Simulation summary

KRuIrO6 [P312] was studied in r²SCAN, where its E_coh (SOC) equals 4.49 eV/atom.

Within r²SCAN, Na3LiHf2O6 [C2/m] is found to have an E_coh (SOC) of 5.71 eV/atom.

Within r²SCAN, NaLaW2O8 [I-4] is found to have an E_coh (SOC) of 6.31 eV/atom.

Within r²SCAN+rVV10, CrTa2S6 [C2/m] is found to have an E_coh (SOC) of 5.23 eV/atom.

Within r²SCAN+rVV10, Mn2PtS6 [C2/m, #12] is found to have an E_coh (SOC) of 4.09 eV/atom.

Ca3ScTa3N8 [R-3m, #166] was studied in r²SCAN, where its E_coh (SOC) equals 6.19 eV/atom.